chromium oxyhydroxide (CrO(OH)) (No. 160) by r²SCAN+U => cell volume (hexagonal axes) 104.3 Å³, number of formula units Z 3
Zr2TiPt4Si4 (Immm) by r²SCAN => cell volume 352.8 Å³, number of formula units Z 2
PdSi (P213) by PET-MAD-S 1.6 (machine-learned potential) => cell volume (Z = 4) 113.2 Å³, volume per atom 14.15 Å³
Ni₃ZnS₄ (No. 215) by r²SCAN => cell volume 132.9 Å³, number of formula units Z 1, volume per atom 16.61 Å³
cadmium chloride (CdCl₂) (No. 58) by LAK => cell volume (6 atoms) 153.3 Å³
Rb2Hg2IrO6 (P-1) by r²SCAN => cell volume 197.4 Å³, number of atoms in the cell 11
γ′-GaSe (R-3m) by r²SCAN+D3(BJ) => cell volume (hexagonal axes, 12 atoms) 294.8 Å³
In₂S₅ (No. 15) by r²SCAN+rVV10 => cell volume (Z = 12) 2008 Å³, volume per atom 23.91 Å³
W₂S₃Te (No. 156) by r²SCAN+rVV10 => cell volume 118.4 Å³, number of formula units Z 1, volume per atom 19.73 Å³
L12 scandium trialuminide by r²SCAN => cell volume 68.23 Å³, number of atoms in the cell 4
Pb₄GeCSn₂ (No. 160) by r²SCAN => cell volume (hexagonal axes) 774.8 Å³, number of formula units Z 3
InNb₃ (No. 223) by PBE => cell volume (8 atoms) 150.1 Å³, volume per atom 18.76 Å³
Sn₂HgBaCl₈ (No. 2) by r²SCAN+rVV10 => cell volume 349.9 Å³, number of atoms in the cell 12
SnPb₃Se₂Te₂ (No. 123) by PBEsol => cell volume (Z = 1) 243.5 Å³
Ta₄Sr₅O₁₅ (No. 164) by PBEsol => cell volume (Z = 1) 317.7 Å³
Sr3Zn3BiAs2H3 (R3) by LDA+U => cell volume (hexagonal axes) 658.8 Å³, number of formula units Z 3
LaCs₂S₂ (No. 166) by vdW-DF3-opt2 => cell volume (hexagonal axes, 15 atoms) 613.2 Å³, volume per atom 40.88 Å³
PdK₃C₂ (No. 162) by r²SCAN => cell volume 364.9 Å³, number of atoms in the cell 12
alpha-Si3N4 (P31c) by PBEsol => cell volume 297.3 Å³, number of formula units Z 4
ZnRb₂AsH (No. 11) by HSE06 => cell volume 290.7 Å³, number of formula units Z 2, volume per atom 29.07 Å³
Al₃Cu₃Rh (No. 160) by r²SCAN => cell volume (hexagonal axes) 279.7 Å³, number of atoms in the cell 21
CaSr₂Sb₂ (No. 36) by PET-OMat-S (machine-learned potential) => cell volume 761.6 Å³, number of atoms in the cell 20
Lu (P63/mmc) by PBE => cell volume 58.24 Å³, number of atoms in the cell 2, volume per atom 29.12 Å³
N2S3O·H2O (P1) by r²SCAN+D4 => cell volume (Z = 1) 129.4 Å³